Simulation summary

PdPt3In4 (Im-3m) | r2SCAN-L | volume of the conventional unit cell 288.4 Å³ | number of atoms in the cell 16